Ag2GaAlSe4 in I-4, tetragonal
functional: r2SCAN
volume of the unit cell (16 atoms): 395.8 Å³

CaFeO(AsO4) in C2/c
functional: r²SCAN+U
volume of the unit cell (32 atoms): 389.1 Å³

Ta3W2Mo in P4/mmm, tetragonal
functional: r2SCAN
volume of the unit cell (Z = 1): 100.4 Å³
volume per atom: 16.74 Å³

rock-salt ZnTe in Fm-3m
functional: PBEsol
volume of the unit cell (8 atoms): 181.4 Å³

Cu2PBr in R3m
functional: SevenNet-l3i5 (machine-learned potential)
volume of the unit cell (hexagonal axes): 244.2 Å³
number of formula units Z: 3

LaFeGe3 in I4mm
functional: r2SCAN
volume of the unit cell (Z = 2): 192.3 Å³

β-brass (CuZn) in Pm-3m
functional: r2SCAN
volume of the unit cell (Z = 1): 24.90 Å³

InGaN2 in I-42d
functional: r2SCAN
volume of the unit cell: 213.1 Å³
number of formula units Z: 4

MnNi5 in Cmmm
functional: r2SCAN
volume of the unit cell: 131.5 Å³
number of formula units Z: 2

InAl2N3 in Cm, monoclinic
functional: PBEsol
volume of the unit cell (Z = 4): 289.1 Å³

Y2Au2In in P4/mbm, tetragonal
functional: PBE
volume of the unit cell: 238.2 Å³
number of atoms in the cell: 10
volume per atom: 23.82 Å³

Cr3FeSi4 in R3, rhombohedral
functional: MACE-MPA-0 (machine-learned potential)
volume of the unit cell (hexagonal axes): 293.0 Å³
number of atoms in the cell: 24

MgAgZn2 in I4/mmm
functional: optB86b-vdW
volume of the unit cell: 129.6 Å³
number of atoms in the cell: 8

Cu2CdSnSeTe3 in Cm
functional: r2SCAN
volume of the unit cell (16 atoms): 460.5 Å³

NbNiAs in P-62m, hexagonal
functional: PBEsol
volume of the unit cell: 125.3 Å³
number of formula units Z: 3
volume per atom: 13.92 Å³

Ca2MgMoH6 in Fm-3m
functional: r2SCAN
volume of the unit cell (40 atoms): 421.6 Å³
volume per atom: 10.54 Å³

SbO2 in Pnna
functional: r2SCAN
volume of the unit cell (24 atoms): 316.1 Å³

MgTi4Co5 in P4/mmm
functional: r2SCAN
volume of the unit cell: 134.5 Å³
number of atoms in the cell: 10

double perovskite Sr2CuWO6
functional: r2SCAN
volume of the unit cell (20 atoms): 248.3 Å³
volume per atom: 12.41 Å³

6H-perovskite Ba3MgIr2O9
functional: r2SCAN
volume of the unit cell (30 atoms): 407.4 Å³
volume per atom: 13.58 Å³

Ge3HfO8 in P2/m
functional: r2SCAN
volume of the unit cell (Z = 1): 121.2 Å³

PbSiP2 in I-42d, tetragonal
functional: HSE06
volume of the unit cell (16 atoms): 359.1 Å³

CuNiO2 in C2/m, monoclinic
functional: r²SCAN+U
volume of the unit cell (8 atoms): 76.96 Å³

Fe4CoSn in P4/mmm, tetragonal
functional: PET-OMat-S (machine-learned potential)
volume of the unit cell (6 atoms): 76.66 Å³

Na3Mg2Nb9Ru2 in P4/mmm, tetragonal
functional: r2SCAN
volume of the unit cell (16 atoms): 326.6 Å³
volume per atom: 20.41 Å³

zinc-blende BP in F-43m
functional: r2SCAN
volume of the unit cell: 93.36 Å³
number of atoms in the cell: 8
volume per atom: 11.67 Å³

TiSi3O8 in C2, monoclinic
functional: SevenNet-l3i5 (machine-learned potential)
volume of the unit cell: 426.0 Å³
number of atoms in the cell: 24

GaAl(PO4)2 in C2, monoclinic
functional: r2SCAN
volume of the unit cell: 342.0 Å³
number of formula units Z: 2

BeMoO4 in I-4, tetragonal
functional: r2SCAN
volume of the unit cell: 229.6 Å³
number of formula units Z: 2

C4H12F4O2S2Sn2 in P-1, triclinic
functional: vdW-DF3-opt1
volume of the unit cell: 294.2 Å³
number of atoms in the cell: 26
volume per atom: 11.31 Å³

W7Cr in R-3m, rhombohedral
functional: r2SCAN
volume of the unit cell (hexagonal axes, 48 atoms): 740.2 Å³
volume per atom: 15.42 Å³

BaTa3NbO6 in Pmmm, orthorhombic
functional: SevenNet-l3i5 (machine-learned potential)
volume of the unit cell (Z = 1): 148.5 Å³